First-principles data

With rev-vdW-DF2, we obtain for orthorhombic Cr4OS3Cl4 (space group No. 25) a maximum spin magnetic moment on a single atom of 2.986 μB.

With DFT-r2SCAN, we obtain for orthorhombic CuAgCr2Ti2S8 (space group No. 44) (+2% axial strain in the [100] direction) a maximum spin magnetic moment on a single atom of 2.998 μB, a total energy per atom referenced to zero strain of 2.269 meV/atom and a stress along the uniaxial loading direction (positive for tension) of 2.061 GPa.